Zr2FeRh (space group P4/mmm) by PBEsol+DMFT → electronic specific-heat coefficient γ 17.872 mJ/(mol K²)
rhodium monoboride (RhB) (space group P-6m2) by PBEsol+DMFT → electronic specific-heat coefficient γ 2.024 mJ/(mol K²)
Sr2Fe4GeP3 (space group Amm2), under +2.25% shear between [100] and [010] by PBEsol+DMFT → electronic specific-heat coefficient γ 17.74 mJ/(mol K²)
PtV2S4Se2 (space group C2/m) by PBEsol+DMFT → electronic specific-heat coefficient γ 6.399 mJ/(mol K²)